CuZn2AlSe4 in I-42m by DFT-r2SCAN → specific heat c_v at 298 K 0.347 kJ/(kg K)
gadolinium pyrosilicate in P21/c by DFT-r2SCAN → specific heat c_v at 298 K 0.395 kJ/(kg K)